formula  symmetry  theory  cell volume [Å³]  number of formula units Z
monoclinic C3IN  P21/m  HSE06+D3  231.2  2